| crystal | space group | theory | result |
|---|---|---|---|
| Sc2Zn3Ga4 | Cmce | r²SCAN | formation energy per atom -0.38 eV/atom |
| Au2IrCoLa6 | P21/c | r²SCAN | cell volume per atom 30.0 Å3/atom |